First-principles data

Ba2SrAs2S6 (Cc); r2SCAN, without spin-orbit coupling, averaged at 300 K, over all directions; ⟨mh*⟩: 4.31 m₀